{"compound": "Ba2CaWO6", "space_group": "I4/m, No. 87", "method": "r2SCAN", "strongest infrared line [cm-1]": 578, "strongest infrared line's intensity [km/mol]": 2794, "total infrared intensity [km/mol]": 10433, "highest polar longitudinal frequency [cm-1]": 719}